DFT results

## cadmium beryllium sulfide Cd₃BeS₄ in P4̄3m
r²SCAN results
maximum thickness-shear electromechanical coupling coefficient k²: 1.8 %
largest effective e31 of a substrate-clamped film: 0.23 C m⁻²
maximum harvesting FOM (e31,f)²/(ε_0ε_r): 0.66 GPa